First-principles data

AgNaO4W (P2_1, #4) | hybrid DFT (HSE06) | calculated band gap: 3.58 eV
Ba2GaO6Ta (Fm-3m, #225) | an optimally tuned hybrid with spin-orbit coupling | calculated band gap: 5.98 eV
Ba (Fm-3m) | DFT (r2SCAN) | calculated band gap: 0.00 eV; vs measured: Ba (bcc, Im-3m): band gap = 0 eV (a metal, no gap)
AgBa2H5 (P4/mmm, #123) | hybrid DFT (HSE06) | calculated band gap: 0.05 eV
BrI3Tl2 (P4/mmm, #123) | G0W0 with spin-orbit coupling | calculated band gap: 2.39 eV
Bi4Mg5Sr (P-3m1, #164) | hybrid DFT (HSE06) | calculated band gap: 0.59 eV
Mg3O5Zn2(100) surface (C2/m, #12), 4.3 Å film | TPSS | calculated band gap: 0.00 eV
C2GeNb (P3m1, #156), on the lattice of NbSiC2 | DFT-PBEsol | calculated band gap: 0.00 eV
rock-salt PbTe (Fm-3m) | WC | calculated band gap: 0.64 eV; vs measured: band gap = 0.3 eV (298 K)
C2CaNi (P1, #1) | DFT-PBE | calculated band gap: 0.09 eV
Mg2ScCl7 (C2/m) | r2SCAN+rVV10 | calculated band gap: 3.85 eV
BGaNP (P3m1, #156), +3% biaxial strain in the (0001) plane | HSE06@PBE | calculated band gap: 1.14 eV
Li2TaVO6 (R-3) | r2SCANh | calculated band gap: 2.38 eV
Pb (I4_1/amd, #141) | PW91 | calculated band gap: 0.00 eV; vs measured: Pb (Fm-3m): band gap = 0 eV (a metal, no gap)
zincblende InP (F-43m, #216), +2% biaxial strain in the (111) plane, other dimensions held | DFT (r2SCAN) | calculated band gap: 0.72 eV; vs measured: unstrained InP (sphalerite, F-43m): band gap = 1.35 eV (at Γ)
LaP3O9 (C2221) | an optimally tuned hybrid with spin-orbit coupling | calculated band gap: 9.67 eV